First-principles data

Task: estimate the SCAN result for cubic Y-Bi compound YBi [Pm-3m].
Answer: unit cell volume (Z = 1) 57.45 Å³

Q: What does rev-vdW-DF2 give for triclinic S2O4Cl2 [P1]?
A: The unit cell volume is 159.3 Å³ and the number of atoms in the cell is 8.

Task: estimate the DFT-HSE06 result for BaSrAl4S4Se4 [C222].
Answer: unit cell volume 744.2 Å³ and number of formula units Z 2

Q: What does DFT-HSE06 give for Pb2CdSeTe2 [P3m1]?
A: The unit cell volume (6 atoms) is 182.9 Å³ and the volume per atom is 30.49 Å³.

Q: What does DFT-r2SCAN give for trigonal Sr2(OH)2BrCl [P3m1]?
A: The unit cell volume (8 atoms) is 154.8 Å³.

Q: What does SevenNet-0 (machine-learned potential) give for HgMg7S6Te2 [P3m1]?
A: The unit cell volume (16 atoms) is 418.7 Å³.

Task: estimate the PBE+D3(BJ) result for trigonal WMoS3Se [P3m1].
Answer: unit cell volume 107.4 Å³ and number of formula units Z 1

Task: estimate the MS-B86bl result for hafnium zirconium oxide (HfZrO4) [Cmmm].
Answer: unit cell volume 153.8 Å³ and number of atoms in the cell 12

Task: estimate the SCAN result for tetragonal La-Ir-In compound La2IrIn8 [P4/mmm].
Answer: unit cell volume 273.6 Å³, number of formula units Z 1 and volume per atom 24.87 Å³

Q: What does MACE-MPA-0 (machine-learned potential) give for Sn3SiGe4 [Cm]?
A: The unit cell volume is 437.6 Å³ and the number of formula units Z is 2.

Task: estimate the DFT-r2SCAN result for monoclinic Cu2CdSiSeS3 [Cm].
Answer: unit cell volume 317.8 Å³ and number of atoms in the cell 16

Task: estimate the DFT-r2SCAN result for rhombohedral U2AsP [R-3m].
Answer: unit cell volume (hexagonal axes) 290.6 Å³ and number of atoms in the cell 12

Q: What does DFT-r2SCAN give for orthorhombic zirconium nitride (Zr2N) [Pmmn]?
A: The unit cell volume (6 atoms) is 97.98 Å³ and the volume per atom is 16.33 Å³.

Q: What does PET-OMAD-S (machine-learned potential) give for triclinic indium aluminum phosphide (In2AlP3) [P1]?
A: The unit cell volume is 283.3 Å³ and the number of atoms in the cell is 12.

Q: What does DFT-HSE06 give for orthorhombic SrAu2(SO4)4 [Fddd]?
A: The unit cell volume is 3023 Å³, the number of formula units Z is 8 and the volume per atom is 16.43 Å³.

Q: What does DFT-r2SCAN give for orthorhombic Sr-Pd-Bi compound SrPd5Bi2 [Immm]?
A: The unit cell volume is 342.6 Å³ and the number of atoms in the cell is 16.